r2SCAN+rVV10 gives a film of CuBr(100) on BeTe(100), coincidence cell 2 (remark: not checked against measurements) a valence band offset of the film with respect to the substrate of 0.53 eV and a conduction band offset of the film with respect to the substrate of -0.64 eV. r2SCAN+rVV10 with HSE06 band edges predicts that a film of NaTmS2(10-14) on CuBS2(110) (remark: 4f levels left out) has a valence band offset of the film with respect to the substrate of -0.01 eV and a conduction band offset of the film with respect to the substrate of 0.42 eV. r2SCAN+rVV10 with HSE06 band edges predicts that a film of BaCu2Se2(100) on tetragonal BaTiO3(110) has a valence band offset of the film with respect to the substrate of 3.09 eV and a conduction band offset of the film with respect to the substrate of 1.50 eV. r2SCAN+rVV10 predicts that a film of AlAs(111)A on cubic CdS(111)B, coincidence cell 3 (remark: not checked against measurements) has a valence band offset of the film with respect to the substrate of 0.57 eV and a conduction band offset of the film with respect to the substrate of 0.72 eV. HSE06 predicts that a film of Si(110) on BeTe(110) has a valence band offset of the film with respect to the substrate of 0.18 eV. r2SCAN+rVV10 with HSE06 band edges gives P3121 BiPO4(0001) on P-3m1 Ge2As2Te5(0001) a valence band offset of the film with respect to the substrate of -2.79 eV. r2SCAN+rVV10 with HSE06 band edges predicts that P42/mnm GeO2(100) on P4/nmm PrOBr(001) (remark: 4f levels left out) has a valence band offset of the film with respect to the substrate of -1.72 eV and a conduction band offset of the film with respect to the substrate of -3.35 eV. r2SCAN+rVV10 with HSE06 band edges gives a film of SiO2(101) (I-42d) on AlTaO4(010) a valence band offset of the film with respect to the substrate of -1.19 eV and a conduction band offset of the film with respect to the substrate of 1.65 eV.